Calculated properties

| crystal | symmetry | system | method | remark | result | experimental value |
|---|---|---|---|---|---|---|
| tetragonal YAgCr2O8 | I-4m2 | - | DFT-HSE06 | - | calculated energy gap 2.36 eV | - |
| AlB2-type BaGa2 | P6/mmm | - | DFT-r2SCAN | - | bandwidth of hyperbolic dispersion 0.00 eV; average imaginary part of the interband relative permittivity (800–2500 nm) 23 | - |
| Zn3Se2Te | Imm2 | - | B3LYP | - | calculated energy gap 2.01 eV | - |
| triclinic Sm2Co(SO4)2(TeO3)2 | P-1 | - | r2SCAN+U | - | vibrational free energy at 50 K 78 meV/atom; vibrational free energy at 100 K 76 meV/atom; vibrational free energy at 200 K 65 meV/atom; vibrational free energy at 298 K 48 meV/atom; vibrational free energy at 600 K -40 meV/atom; vibrational free energy at 1000 K -209 meV/atom | - |
| germanium-selenium-sulfur glass (19 at.% Ge, 6 at.% Se and 75 at.% S) | - | - | r2SCAN+rVV10 | a learned potential made the glass | mass density 2.550 g/cm3; Young's modulus 9.648 GPa; average CN 2.380; average nearest-neighbor bond length 2.189 Å; energy of formation ΔE_f -0.124 eV per atom | - |
| monoclinic CoSi3P3 | P21 | - | r2SCAN+SOC | The undoped crystal's own electrons and holes change the coefficient by 10 μV/K or more up to 10¹⁸ per cm³ at 900 K, and the second set's often at heavier doping and lower temperature too. Those values hang on the gap, and on giving electrons and holes the same relaxation time. r2SCAN usually makes a gap too narrow | S (undoped, 900 K) -431 μV K⁻¹ | - |
| tetragonal neptunium diarsenide (NpAs2) | P4/nmm | - | DFT-r2SCAN | - | largest spin magnetic moment in an atom-centered sphere 3.11 μB | ordered moment = 1.45 μB (ZrSiS type, for Np) |
| monoclinic iodine(I) chloride (ICl) | P21/c | - | DFT-HSE06 | - | calculated energy gap 2.69 eV | - |
| 8H-ZnS | P63mc | O on S's site, site 2b at 1/3 2/3 0.84, in the growth that favours it most | r2SCAN with HSE06 band edges | - | formation energy (E_F = E_g/2) 0.62 eV | - |
| monoclinic C12H9Br2O4P | Pc | - | r2SCAN+rVV10 | - | enthalpy of formation -0.36 eV per atom | - |
| tetragonal RuCuAl3 | I4mm | - | PET-OMat-S (machine-learned potential) | - | minimum optical phonon frequency ω_min at the Γ point (imaginary modes negative) 132.9 cm-1 | - |
| orthorhombic C5H6MnN8 | Fdd2 | - | r2SCAN+rVV10 | - | hull distance 303 meV/atom; cohesive energy E_c 4.66 eV per atom; ρ 1.81 g/cm3 | - |
| rock-salt zirconium(IV) carbide | Fm-3m | point defect Cd_Zr, with 6.25% cadmium | MGGAC | - | average DOS within approximately ±0.4 eV of the Fermi level 0.217 states/eV per atom | - |
| trigonal ordered Ba0.5Sr0.5CuGe | P-3m1 | - | DFT-r2SCAN | - | elastic shear modulus 24.5 GPa; Young's modulus 63.9 GPa; Poisson's ratio ν 0.30; ρ 5.59 g/cm3; B 53.5 GPa; A_U 0.29 | - |
| orthorhombic CaBi2F11 | Ibam | - | DFT-r2SCAN | - | interband part of Im ε(ω) at a photon energy of 3 eV 0.89; interband part of Im ε(ω) at a photon energy of 5 eV 0.35 | - |
| Sr2CaAl2As4 | C2/m | - | r2SCAN+rVV10 | - | average Bader charge of Sr 1.44 e; average Bader charge of Ca 1.41 e; average Bader charge of Al 1.97 e; average Bader charge of As -2.06 e | - |